Au3Mn4Pt9 (space group Pm-3m, no. 221) / r²SCAN / magnetic moment per atom: 1.12 μB/atom
ScYN2 (space group R3m) / r2SCAN0 / calculated min. direct gap: 4.390 eV